When W2Ni (I4/mcm) is calculated with AM05, the cell volume is 166.0 Å³, the number of formula units Z is 4 and the volume per atom is 13.83 Å³.

When rocksalt BaO is calculated with r2SCAN meta-GGA, the cell volume (8 atoms) is 170.4 Å³ and the volume per atom is 21.30 Å³.